AgAu<sub>2</sub>Zn<sub>2</sub> (space group C2/m, No. 12)
functional: r²SCAN
formation energy: -0.17 eV/atom

Pd<sub>3</sub>Ti<sub>2</sub> (space group Cmcm, No. 63)
functional: r²SCAN
interband contribution to ε<sub>2</sub> at 0.5 eV: 69
interband contribution to ε<sub>2</sub> at 0.75 eV: 48
interband contribution to ε<sub>2</sub> at 1 eV: 26
interband contribution to ε<sub>2</sub> at 1.25 eV: 19
interband contribution to ε<sub>2</sub> at 1.5 eV: 15
interband contribution to ε<sub>2</sub> at 2 eV: 17

AlGaMg (space group Pnma, No. 62), gap: HSE06, wavelength: 193, period: 100, width: 30, height: 300
functional: Meep, on r2SCAN
WGP ER (λ = 193 nm): 7.2 dB
TM transmittance of the wire-grid polarizer at 193 nm: 22 %

La<sub>3</sub>Pd<sub>4</sub>Zn<sub>4</sub> (space group Immm, No. 71)
functional: r²SCAN
one-dimensional rms displacement of La atoms at 298 K: 0.111 angstrom
one-dimensional rms displacement of Pd atoms at 298 K: 0.116 angstrom
one-dimensional rms displacement of Zn atoms at 298 K: 0.123 angstrom

SiWZr (space group Pnma, No. 62)
functional: r²SCAN
average QTAIM atomic volume of Zr: 13.9 Å^3
average QTAIM atomic volume of W: 18.8 Å^3
average QTAIM atomic volume of Si: 17.8 Å^3

WZ indium phosphide
functional: r2SCAN + SOC
intrinsic Seebeck coefficient at 600 K: -752 uV/K
intrinsic Seebeck coefficient at 900 K: -484 uV/K

Al<sub>5</sub>C<sub>3</sub>N (space group P6<sub>3</sub>mc, No. 186)
functional: diffusion Monte Carlo on cohesion (with LDA's fixed nodes, against r2SCAN)
DMC correction to E<sub>coh</sub>: -0.02 eV/atom

Ba2LaAlSe5 (space group Cmc21)
functional: r2SCAN+rVV10 shifted to the HSE06 gap
refractive index in the long-wavelength limit: 2.37
ion-clamped dielectric constant: 5.61
589 nm refractive index: 2.52
long-wavelength refractive-index anisotropy: 0.043
optical anisotropy Δn (589 nm): 0.048
direct-transition absorption onset at α = 1 × 10⁴ cm⁻¹: 2.70 eV

Cu<sub>2</sub>LaSc (space group Fm-3m, No. 225)
functional: HSE06
theoretical band-gap energy: 0.00 eV

DyPt8P2 (space group C2/m)
functional: r²SCAN
colour parameter L*: 80
a* (CIELAB colour): 0.00
colour coordinate b*: 3
C*: 3

MgPdPrPt (space group P6<sub>3</sub>mc, No. 186)
functional: PBEsol
calculated density: 9.794 g/cm3
average nearest-neighbor distance: 2.776 angstrom
lattice parameter along the a axis: 4.497 angstrom
unit cell dimension c: 9.037 angstrom
average distance from the Mg site to its 6 nearest neighbors: 2.711 angstrom

CoMnZn<sub>2</sub> (space group I4/mmm, No. 139)
functional: r²SCAN
maximum spin moment within an atomic sphere: 3.38 μ_B

ClCuIO<sub>2</sub>Sr<sub>2</sub> (space group I4mm, No. 107)
functional: r2SCAN+rVV10
formation energy: -2.22 eV/atom

CeUBr2Cl4 (space group Pm)
functional: r2SCAN+U
Ce–Cl nearest-neighbor distance: 2.92 angstrom
U–Cl nearest-neighbor distance: 2.93 angstrom
Ce–Br nearest-neighbor distance: 3.07 angstrom
U–Br nearest-neighbor distance: 3.08 angstrom

cesium tetradecahydrononaborate (CsB<sub>9</sub>H<sub>14</sub>) (space group P-1, No. 2)
functional: r²SCAN
electric field gradient (EFG) V<sub>zz</sub> at cesium nuclei: 2.80 ×10²¹ V/m²
η of the EFG at Cs: 0.25
Cs quadrupolar coupling constant C<sub>Q</sub> (absolute value): 0.232 MHz
highest-frequency Cs NQR line: 0.049 MHz

Ba<sub>3</sub>La<sub>4</sub>O<sub>9</sub> (space group R3, No. 146)
functional: TASK
theoretical min. direct gap minus E<sub>g</sub> (TASK mGGA): 0.00 eV

Cs<sub>2</sub>MnSe<sub>4</sub>Ti (space group Fddd, No. 70), temperature: 300 K
functional: r2SCAN+rVV10
median v<sub>g</sub> of heat-carrying phonons along the κ<sub>max</sub> direction: 1.5 km/s
median lifetime of heat-carrying phonons along the direction of highest thermal conductivity: 2.5 ps

Zr-Ti-Bi-O glass (cation ratio Zr:Ti:Bi = 65:22:13)
functional: r2SCAN+rVV10
remark: a learned potential made the glass
c<sub>v</sub> (harmonic, 500 K): 0.514 J/g·K
c<sub>v</sub> (harmonic, 600 K): 0.531 J/g·K

Ca<sub>2</sub>Cu<sub>2</sub>Zn<sub>3</sub> (space group C2/m, No. 12)
functional: r²SCAN
interband contribution to ε<sub>2</sub> at 0.5 eV: 80
interband contribution to ε<sub>2</sub> at 0.75 eV: 52
interband contribution to ε<sub>2</sub> at 1 eV: 34
interband contribution to ε<sub>2</sub> at 1.25 eV: 20
interband contribution to ε<sub>2</sub> at 1.5 eV: 13
interband contribution to ε<sub>2</sub> at 2 eV: 8.0

Ruddlesden-Popper Ba<sub>4</sub>S<sub>10</sub>Zr<sub>3</sub> (space group I4/mmm, No. 139), n-type conduction
functional: HSE06 + SOC
absolute Seebeck coefficient S(T = 600 K) at doping level N = 1e+18 cm⁻³: -504 uV/K
absolute Seebeck coefficient S(T = 600 K) at doping level N = 1e+19 cm⁻³: -306 uV/K
absolute Seebeck coefficient S(T = 600 K) at doping level N = 1e+20 cm⁻³: -120 uV/K

cubic BaCl2 (space group Fm-3m), electrons
functional: r2SCAN + SOC
absolute Seebeck coefficient S(T = 600 K) at doping level N = 1e+18 cm⁻³: -681 uV/K
absolute Seebeck coefficient S(T = 600 K) at doping level N = 1e+19 cm⁻³: -483 uV/K
absolute Seebeck coefficient S(T = 600 K) at doping level N = 1e+20 cm⁻³: -289 uV/K
absolute Seebeck coefficient S(T = 600 K) at doping level N = 1e+21 cm⁻³: -121 uV/K

Sc2TaW5Re (space group I4mm)
functional: r²SCAN
calculated density: 14.45 g/cm3
E<sub>hull</sub> (compound itself excluded from the hull): 53 meV atom⁻¹
crystal binding energy relative to isolated atoms: 7.11 eV/atom
total DOS at the Fermi energy: 0.35 per eV per atom

KAlSiO4 (space group I-4), -0.5% biaxial strain in the (001) plane
functional: r²SCAN
effective mass of electrons: 0.51 mₑ

Mn<sub>3</sub>Ni (space group P-4m2, No. 115), double counting: fixed, bands: r2scan, kelvin: 600, wavelength: 5000
functional: r2SCAN+DMFT at 600 K with a fixed double counting, paramagnetic, from the conductivity under 0.5 eV
DMFT plasma frequency from the optical conductivity below 0.5 eV: 4.30 eV

Pt5Cu (space group Cmmm), neutral Cu vacancy, 36-atom cell, Pt-rich
functional: vdW-DF-C09
remark: doubtful: it includes the strain energy of another functional's geometry
ΔE<sub>f</sub>: 1.30 eV

BaPdSn2 (space group R-3m)
functional: MACE-MPA-0 (machine-learned potential)
lowest q = 0 optical phonon frequency ν<sub>opt</sub> (minus sign if imaginary): 61.53 cm⁻¹

BaPtSi (space group P2<sub>1</sub>/c, No. 14)
functional: r²SCAN
plasma frequency: 2.22 eV
Fermi-surface rms average of v<sub>F</sub>: 3.62 ×10⁵ m/s
figure of merit ρ<sub>0λ</sub>: 38.4 ×10⁻¹⁶ Ω m²
ω<sub>p</sub>,min: 1.77 eV
maximum plasma frequency: 2.52 eV
best-axis ρλ: 31.2 ×10⁻¹⁶ Ω m²

CoRh<sub>3</sub>V<sub>2</sub> (space group Cmmm, No. 65)
functional: r²SCAN
optical reflectivity R at 450 nm: 68 %
optical reflectivity R at 550 nm: 68 %
optical reflectivity R at 633 nm: 68 %
optical reflectivity R at 650 nm: 68 %

BaI<sub>3</sub>In (space group Pnma, No. 62)
functional: r²SCAN
modulus of elasticity in shear: 7 GPa
modulus of elasticity in tension: 17 GPa

Ta (110) on TiO<sub>2</sub> (100) [P4<sub>2</sub>/mnm]
functional: r2SCAN+rVV10
shortest nearest-neighbor distance across the interface: 1.95 angstrom
interface dipole: -0.53 eV

SmPtF7 (space group P21/c)
functional: HSE06
remark: 4f levels left out
theoretical band-gap energy: 4.70 eV

AlCuPt<sub>2</sub> (space group Fm-3m, No. 225)
functional: SCAN
average DOS within approximately ±0.2 eV of the Fermi level: 0.447 states/eV per atom
Fermi velocity averaged over the Fermi surface: 6.208 10⁵ m/s
energy relative to the I4/mmm phase: 75.63 meV atom⁻¹